Calculated properties

[PBE+U] LiFeHfO4 (I-4m2): net moment per formula unit = 0.00 μB
[r2SCAN+U] NiPdO3 (C2/m): magnetic moment = 0.00 μB per formula unit
[r²SCAN] TiNi2 (Fd-3m) (remark: the magnetic order is undecided): total spin moment = 0.1 μB/formula unit
[PBE+U] Rb2CrW5O18 (Cmmm) (remark: another spin order may be lower): total spin moment per formula unit = 2.00 μB